MACE-MPA-0 (machine-learned potential) predicts that Nb3PtN in Pmmm has a cell volume (5 atoms) of 74.71 Å³.

PET-MAD-S 1.6 (machine-learned potential) predicts that Li2PtH4 in I4/mmm has a cell volume of 132.2 Å³ and a number of formula units Z of 2.

r²SCAN+rVV10 predicts that GaSb in R-3m has a cell volume (hexagonal axes) of 343.9 Å³ and a number of atoms in the cell of 12.

vdW-DF gives MgLiAgTiSe4 in I-4 a cell volume of 442.0 Å³ and a number of formula units Z of 2.

rev-vdW-DF2 gives trigonal Nb3Se2Te4 in P3m1, no. 156 a cell volume of 240.6 Å³ and a number of atoms in the cell of 9.

r2SCAN gives tetragonal LaC2 in I4/mmm a cell volume (Z = 2) of 102.6 Å³.

r2SCAN predicts that hexagonal Au5Ba in P6/mmm, no. 191 has a cell volume (6 atoms) of 133.7 Å³ and a volume per atom of 22.28 Å³.

r²SCAN+U gives orthorhombic ScCuO3 in Pnma, no. 62 a cell volume of 196.0 Å³ and a number of atoms in the cell of 20.

r2SCAN gives orthorhombic NiSc5Si2 in Ama2, no. 40 a cell volume of 617.3 Å³ and a number of atoms in the cell of 32.

r2SCAN predicts that monoclinic AuBiO2 in P21/m, no. 11 has a cell volume (8 atoms) of 140.2 Å³ and a volume per atom of 17.52 Å³.

r²SCAN+rVV10 gives orthorhombic InCdAgSe3 in C2221, no. 20 a cell volume of 669.4 Å³ and a number of formula units Z of 4.

r²SCAN+rVV10 predicts that triclinic RuTe7S4O28 in P1, no. 1 has a cell volume (40 atoms) of 565.2 Å³ and a volume per atom of 14.13 Å³.